Computed values

r2SCAN predicts that Mg5Nb4O15 (P-3c1) has a unit-cell volume of 532.8 Å³, a number of formula units Z of 2 and a volume per atom of 11.10 Å³.
r2SCAN gives MgSb2 (I4122) a unit cell volume (Z = 4) of 375.2 Å³ and a volume per atom of 31.27 Å³.
PBE predicts that Ba2WMo3P4 (P42/mcm) has a volume of the unit cell of 420.4 Å³ and a number of formula units Z of 2.
r2SCAN+U gives Lu2CoHfO6 (P21/c) a unit cell volume (Z = 2) of 238.2 Å³.
PBEsol predicts that MgZnYSi2 (Pmmm) has a unit cell volume (5 atoms) of 90.92 Å³ and a volume per atom of 18.18 Å³.
r2SCAN+rVV10 predicts that KInTe2 (I4/mcm) has a volume of the unit cell of 544.8 Å³ and a number of formula units Z of 4.
r2SCAN gives CaCuO2 (Cmmm) a unit cell volume of 93.01 Å³, a number of formula units Z of 2 and a volume per atom of 11.63 Å³.
r2SCAN+U gives CaVF6 (P-1) a volume of the conventional unit cell of 120.2 Å³ and a number of atoms in the cell of 8.
PET-OMat-S (machine-learned potential) predicts that YZr2N3 (P-3m1) has a unit cell volume of 77.02 Å³, a number of formula units Z of 1 and a volume per atom of 12.84 Å³.
HSE06 gives dicalcium manganate (Ca2MnO4) (Pbam) a unit cell volume of 163.5 Å³ and a number of atoms in the cell of 14.
HSE06 gives CuAu-type silver indium sulfide a cell volume V of 98.85 Å³ and a number of formula units Z of 1.
SevenNet-l3i5 (machine-learned potential) predicts that ordered SnS0.25Te0.75 (Pm) has a conventional cell volume (8 atoms) of 251.4 Å³ and a volume per atom of 31.42 Å³.